Calculations on the Hᵢ defect in AlHg₂CuSe₄ [I4̄] with r²SCAN, against HSE06's band edges yield an E_f(H_i⁺, E_F = E_VBM) of 0.72 eV.